First-principles data

We ran r2SCAN on In₅Co₂Y₄ [P2/m, no. 10] and found that its per-atom electron population of the occupied Y(4d) states is 2.2, its occupied Y 4d band centre relative to E_F is -1.96 eV, its per-atom electron population of the occupied Co(3d) states is 7.8, its occupied Co 3d band centre relative to E_F is -2.00 eV, its per-atom electron population of the occupied In(5s) states is 1.1 and its occupied In 5s band centre relative to E_F is -5.59 eV. When Ti2RuS4 [C2/m] is calculated with r2SCAN, the C46 is 18.5 GPa. When B₆H₁₀ [Cmc2₁, no. 36] is calculated with r²SCAN+rVV10, the linear pressure coefficient of E_g is -193 meV/GPa, the computed band gap volume deformation potential is 1.54 eV, the computed derivative of the smallest direct gap with respect to ln V is 1.54 eV and the inverse volume compressibility is 8.0 GPa. We ran r2SCAN on SnHf₂C [R-3m, no. 166] and found that its d_NN(Hf–C) is 2.28 Å and its d_NN(Hf–Sn) is 3.09 Å. We ran r2SCAN on SnZn₈Mg₃ [P3m1, no. 156] and found that its per-atom electron population of the occupied Zn(3d) states is 10, its occupied Zn 3d band centre relative to E_F is -7.98 eV, its per-atom electron population of the occupied Sn(5s) states is 1.9, its occupied Sn 5s band centre relative to E_F is -7.51 eV, its per-atom electron population of the occupied Sn(5p) states is 3.7 and its occupied Sn 5p band centre relative to E_F is -3.87 eV. When NpEuP₂ [R-3m, no. 166] is calculated with r2SCAN, the interband ε_2 at 1.25 eV is 8.3, the interband ε_2 at 1.5 eV is 8.9 and the interband ε_2 at 2 eV is 8.7. When SnZnLa [P6₃/mmc, no. 194] is calculated with r2SCAN, the C11 is 133 GPa, the C12 is 35.2 GPa, the C13 is 41.7 GPa, the C33 is 82.0 GPa and the C44 is 52.9 GPa. We ran r²SCAN+rVV10 on TaCrSe₅ [P2₁/m, no. 11] and found that its barrier height for layer gliding is 5.30 meV/Å^2 and its energy barrier for interlayer sliding at the more resistant gap if two exist is 5.30 meV/Å^2. When chalcopyrite GaAlAs2 [I-42d] (start: r²SCAN) is calculated with G0W0 from r²SCAN, the minimum direct band gap E_g (G0W0 on r2SCAN) is 2.32 eV and the ΔE_g (direct minus fundamental, G0W0 from r²SCAN) is 0.04 eV. We ran r²SCAN+rVV10 with HSE06 band edges on a V_{Ga} center in GaSe [C2/m, no. 12] (Wyckoff site 4i, x = 0.25, y = 0, z = 0.7) (remark: further charges may be stable) and found that its zero-phonon energy for electron capture at a centre of charge +1 is 1.64 eV and its Franck–Condon shift for electron capture at charge +1 is 1.72 eV. We ran r2SCAN on Co₂FeTa [P4/mmm, no. 123] and found that its Ta magnetic moment is -0.35 Bohr magnetons, its Fe magnetic moment is 2.34 Bohr magnetons and its Co magnetic moment is 0.66 Bohr magnetons. We ran HSE06 on CdPb₇Te₈ [Pmmm, no. 47] and found that its computed band gap E_g is 0.9 eV.